Computed values

r2SCAN gives NdZr3Ta2 [P4/mmm] an energy of formation of 0.23 eV per atom.